Na3Ca2PaSe6 [C2/m]; r²SCAN+rVV10; energy above hull (E_hull): 0.0 meV atom⁻¹; E_coh: 4.39 eV per atom; volumetric mass density: 4.61 g/cm3; energy of formation including the spin-orbit interaction: -1.820 eV per atom
zinc-blende ZnTe, substitutional Hf on the Zn site; DD-RSH-CAM; zero-phonon line for electron capture in charge state +2: 1.65 eV; reorganisation energy λ for electron capture by a centre of charge +2: 0.16 eV; mean phonon energy ħω for electron capture at q = +2: 20 meV; Huang–Rhys factor S (lower bound, electron capture, q = +2): 8.1; classical NMP barrier (e⁻ capture, initial charge state +2): 3.38 eV; peak emission energy Eem for electron capture at charge +2 (if radiative): 1.49 eV